{"compound": "C15 LaRh2", "method": "rev-vdW-DF2", "magnetic moment [μB/formula unit]": 0.00}